With HSEsol, we obtain for the (110) face of Sr$_2$HgAsSb in Cmc2$_1$, orthorhombic (8.8 Å thick) a VBM depth below vacuum of 3.18 eV.